Calculated properties

cubic double perovskite MgO6Sr2Te in #225
functional: r2SCAN meta-GGA
Te–O nearest-neighbor distance: 1.91 Å
Mg–O nearest-neighbor distance: 2.05 Å
Sr–O nearest-neighbor distance: 2.80 Å

V3FeRu2 in P4/mmm
functional: r2SCAN meta-GGA
V–Fe nearest-neighbor distance: 2.52 Å
V–Ru nearest-neighbor distance: 2.57 Å

Ca6O8Ta in #225
functional: r2SCAN meta-GGA
Ta–O nearest-neighbor distance: 2.05 Å
Ca–O nearest-neighbor distance: 2.37 Å

ordered VMnCoGe0.5Si0.5 in #115
functional: r2SCAN meta-GGA
Co–Si nearest-neighbor distance: 2.44 Å
V–Co nearest-neighbor distance: 2.44 Å
V–Mn nearest-neighbor distance: 2.45 Å
Mn–Ge nearest-neighbor distance: 2.47 Å